{"formula": "hexagonal Na3PtAg2Sn3", "sg": "#189", "case": "non-spin-polarized", "xc": "DFT-r2SCAN", "volume [Å³ per atom]": 22.1}
{"formula": "orthorhombic K3B3O4(OH)4·2H2O", "sg": "#36", "xc": "DFT-r2SCAN", "energy above hull [meV/atom]": 0.0, "cohesive energy [eV/atom]": 4.63, "density [g/cm³]": 2.21, "lab value": "K3B3O6(H2O)4 (phase not stated): density = 2.25 g/cm³ (single crystal, 298 K, directly measured density)"}